First-principles data

crystal & space group & case & method & remark & result \\
\hline
MnMoSe$_3$Te & Pm, no. 6 & - & SOGGA & - & largest single-site spin moment (m$_{max}$) 1.742 μ_B \\
VTe2 & P63mc & at 0.5 GPa & rev-vdW-DF2 & doubtful & largest single-site spin moment (m$_{max}$) 0.770 μ_B; magnetocrystalline anisotropy K per atom (K > 0 for an easy axis) -0.164 meV/atom; MAE density (easy axis if positive) -1.064 MJ/m³ \\
Mn5SeTe4 & I-4m2 & spins alternating (110) planes & hybrid DFT (HSE06) & - & largest single-site spin moment (m$_{max}$) 4.485 μ_B \\
La$_2$CoAlO$_6$ & R$\bar{3}$, no. 148 & (11$\bar{2}$0) surface plane, d$_{slab}$ = 5.4 Å & HISS & - & largest single-site spin moment (m$_{max}$) 3.122 μ_B \\
LiSmS2 & R-3m & +2.25% shear strain between [0001] and [11-20] & HISS & - & largest single-site spin moment (m$_{max}$) 4.998 μ_B \\
KMnVF6 & P312 & - & SCAN & - & largest single-site spin moment (m$_{max}$) 4.617 μ_B \\
Mg$_5$Ni$_3$O$_8$ & R$\bar{3}$m, no. 166 & - & PBEsol+SOC & - & largest single-site spin moment (m$_{max}$) 1.527 μ_B; maximum absolute local orbital moment 0.137 μ_B \\
Ca2 Co1 O6 W1 & P21/c & - & LDA+U & - & largest single-site spin moment (m$_{max}$) 2.702 μ_B \\
CsRb$_2$RhO$_4$ & I$\bar{4}$m2, no. 119 & -2% axial strain in the [001] direction & hybrid DFT (HSE06) & - & largest single-site spin moment (m$_{max}$) 0.920 μ_B; E(ε) − E(0) 0.965 meV/atom; uniaxial stress (tension positive) -0.610 GPa \\
Fe8N & I4/mmm & (101) surface, 4.1 Å film & HISS & - & largest single-site spin moment (m$_{max}$) 3.285 μ_B \\
Mo4ReS9Te & Cm & -2.4% biaxial strain in (001), no Poisson relaxation & HSE03 & - & largest single-site spin moment (m$_{max}$) 0.529 μ_B \\
ScVO$_2$Br$_2$ & Pmm2, no. 25 & - & HSE06+D3(BJ) & - & largest single-site spin moment (m$_{max}$) 1.871 μ_B \\